{"compound": "P2Se", "space_group": "P21/m", "method": "r²SCAN+rVV10", "hole density-of-states effective mass [m0]": 0.51, "Nv at room temperature [cm⁻³]": 9e+18, "energy separation ΔE to the next valence band [eV]": 0.93}